Calculated properties

| Crystal | Space group | Functional | Bulk modulus B [GPa] |
|---|---|---|---|
| Mn4O7 | No. 2 | r2SCAN+U | 146 |
| CrMnRhZn | F-43m | DFT-r2SCAN | 139 |
| SrNi9P5 | No. 194 | DFT-r2SCAN | 172 |
| In12GeBi3 | No. 123 | DFT-r2SCAN | 43 |
| Y2CoGe4 | No. 38 | DFT-r2SCAN | 92 |
| TmCuGe | No. 194 | DFT-r2SCAN | 101 |
| ZrSi2O6 | No. 162 | DFT-r2SCAN | 267 |
| TmIrSn | P-62m | DFT-r2SCAN | 135 |
| SrPt3Ga2 | No. 191 | DFT-r2SCAN | 141 |
| Co2AgGa2 | P-3m1 | DFT-PBEsol | 145 |
| Sc5Ga2Te | No. 140 | DFT-r2SCAN | 76 |
| Th5Ge4As | Immm | DFT-r2SCAN | 94 |
| KZnB3O6 | No. 2 | DFT-r2SCAN | 47 |
| Y4Cu3Al | No. 25 | DFT-r2SCAN | 68 |
| Hf3Zr3GaSb2 | P-62m | DFT-r2SCAN | 123 |
| NbNiCuAl | F-43m | MACE-MPA-0 (machine-learned potential) | 175 |